Computed values

BaDy2CuO5 [Pnma] / r2SCAN+D3 / unit cell volume (Z = 4): 484.9 Å³ / volume per atom: 13.47 Å³